Simulation summary

r2SCAN run on FrK₂NbO₄ (space group I-42m) finished: electron effective mass m* = 0.52 m0